Simulation summary

Compound  Space group  Case  Method  Remark  Result
ZnCdSe2  I-42d  interstitial Cd (Cd_i)  r²SCAN+rVV10 with HSE06 band edges  further charges may be stable  unpaired electrons (charge +2) 0.00; unpaired electrons (charge +1) 1
Nd(IO3)3  P21/c  O vacancy, site 4e at 0.33 0.59 0.88  r²SCAN with HSE06 band edges  further charges may be stable  unpaired electrons (charge +2) 0.00; unpaired electrons (charge +1) 1; unpaired electrons (charge 0) 0.00